Computed values

CsRb3TeHI (Imm2) | DFT-r2SCAN | cell volume V (Z = 2) 603.7 Å³
hexagonal Zn₂BeN₂ (P6₃/mmc) | DFT-HSE06 | cell volume V (10 atoms) 100.2 Å³
monoclinic CsMnInTe₃ (C2/c) | r²SCAN+rVV10 | cell volume V 3712 Å³ | number of atoms in the cell 96
tetragonal AlPO₄ (I4̄) | DFT-r2SCAN | cell volume V (Z = 2) 183.6 Å³ | volume per atom 15.30 Å³
Ti₂CIn MAX phase | DFT-r2SCAN | cell volume V 120.1 Å³ | number of formula units Z 2 | volume per atom 15.01 Å³
trigonal SnP (P3̄m1) | PET-MAD-S 1.6 (machine-learned potential) | cell volume V (Z = 2) 102.0 Å³
zincblende GaN | MACE-MPA-0 (machine-learned potential) | cell volume V 93.44 Å³ | number of atoms in the cell 8
tetragonal Ni₂NCl (P4̄m2) | DFT-PBEsol | cell volume V (4 atoms) 49.71 Å³ | volume per atom 12.43 Å³
tetragonal Ca₃SnTe₄ (I4̄2m) | DFT (LDA) | cell volume V 669.7 Å³ | number of atoms in the cell 16 | volume per atom 41.85 Å³
CsCdSb (P213) | DFT-r2SCAN | cell volume V (Z = 4) 483.0 Å³
hexagonal NaZnSb (P6₃/mmc) | r²SCAN+rVV10 | cell volume V 152.3 Å³ | number of atoms in the cell 6 | volume per atom 25.38 Å³
Sr2CuO2I2 (I4/mmm) | r²SCAN+rVV10 | cell volume V (14 atoms) 320.5 Å³ | volume per atom 22.89 Å³
orthorhombic Y₂AuS (Cmcm) | DFT-r2SCAN | cell volume V (16 atoms) 365.0 Å³
monoclinic Na₃Dy₂BiTe₆ (C2/m) | r²SCAN+rVV10 | cell volume V (24 atoms) 754.6 Å³ | volume per atom 31.44 Å³
monoclinic GaIn₄As₅ (Cm) | PET-OMAD-S (machine-learned potential) | cell volume V 541.8 Å³ | number of formula units Z 2
PtTeI (P42/mmc) | r²SCAN+rVV10 | cell volume V (12 atoms) 353.2 Å³
LuAG (Lu₃Al₅O₁₂) | r²SCAN0 | cell volume V 1662 Å³ | number of formula units Z 8
rhombohedral Mg₂RhAl₃ (R3̄m) | DFT-r2SCAN | cell volume V (hexagonal axes) 299.6 Å³ | number of formula units Z 3
YAg (Cmcm) | DFT-r2SCAN | cell volume V 196.9 Å³ | number of atoms in the cell 8
orthorhombic Cs₂RbInBiAs (Ima2) | r²SCAN+rVV10 | cell volume V 1011 Å³ | number of atoms in the cell 24
monoclinic Ba₂ZrBiO₆ (P2₁/c) | SevenNet-l3i5 (machine-learned potential) (remark: doubtful) | cell volume V 325.4 Å³ | number of formula units Z 2 | volume per atom 16.27 Å³
cubic ScIr₂Al (Fm3̄m) | DFT-PBEsol | cell volume V (Z = 4) 235.2 Å³
La2PdSn4 (Pm) | MACE-MPA-0 (machine-learned potential) | cell volume V 192.2 Å³ | number of formula units Z 1
tetragonal Ga₂CS (P4̄m2) | DFT-PBEsol | cell volume V 62.57 Å³ | number of formula units Z 1